Computed values

AMSET (on r²SCAN's bands) gives TlIBr [Pnna] (wavelength: 355, thickness: 2000, diameter: 50, bias: 3, gap: HSE06, bands: semilocal) a mobility of electrons in the photodiode of 12.4 cm²/(V s) and a mobility of holes in the photodiode of 0.6 cm²/(V s).